First-principles data

* dysprosium tin sulfide Dy2SnS5 (Pbam): r²SCANh volume of the conventional unit cell 330.6 Å³, number of atoms in the cell 16